First-principles data

AuAlTe<sub>2</sub> [I-42m]; r2SCAN+rVV10 shifted to the HSE06 gap; calculated absorption threshold measured from the band-gap energy: 0.57 eV; direct absorption edge (α = 10 μm⁻¹): 2.69 eV; α<sub>dir</sub>(589 nm): 0.060 per μm; ideal solar cell efficiency η (thickness L = 0.5 μm, direct absorption): 11.3 %
Ru<sub>2</sub>Sb<sub>3</sub>P [Pm]; r2SCAN shifted to the HSE06 gap; calculated absorption threshold measured from the band-gap energy: 0.64 eV; direct absorption edge (α = 10 μm⁻¹): 1.34 eV; α<sub>dir</sub>(589 nm): 23 per μm; ideal solar cell efficiency η (thickness L = 0.5 μm, direct absorption): 5.2 %